First-principles data

We ran r²SCAN with HSE06 band edges on CdP$_{4}$ (cadmium tetraphosphide) [#14] and found that its p-type pinning level above the valence band edge is -0.99 eV and its n-type pinning energy below the conduction band minimum is 0.15 eV.
We ran r²SCAN with HSE06 band edges on GaAl$_{2}$N$_{3}$ [#8] and found that its p-type pinning level above the valence band edge is 0.45 eV and its n-type pinning energy below the conduction band minimum is -0.15 eV.
We ran r²SCAN with HSE06 band edges on Y3InO6 [R-3] and found that its p-type pinning level above the valence band edge is 0.67 eV and its n-type pinning energy below the conduction band minimum is 0.83 eV.
We ran r²SCAN+rVV10 with HSE06 band edges on ordered Ga$_{0.2}$Al$_{0.8}$Sb [#44] and found that its p-type pinning level above the valence band edge is -0.58 eV and its n-type pinning energy below the conduction band minimum is 0.05 eV.
When Ag$_{3}$Sn$_{2}$Si$_{3}$P$_{6}$ [#217] is calculated with r²SCAN with HSE06 band edges, the p-type pinning level above the valence band edge is -1.06 eV and the n-type pinning energy below the conduction band minimum is 0.34 eV.
We ran r²SCAN with HSE06 band edges on ordered Cd$_{0.2}$Zn$_{0.8}$S [#156] (remark: only lower bounds) and found that its p-type pinning level above the valence band edge is -0.51 eV and its n-type pinning energy below the conduction band minimum is 0.15 eV.
We ran r²SCAN+rVV10 with HSE06 band edges on HgCdSeS [R3m] and found that its p-type pinning level above the valence band edge is -0.28 eV and its n-type pinning energy below the conduction band minimum is -0.61 eV.
We ran r²SCAN with HSE06 band edges on stannite Cu2ZnSiS4 [I-42m] and found that its p-type pinning level above the valence band edge is 0.19 eV and its n-type pinning energy below the conduction band minimum is 1.39 eV.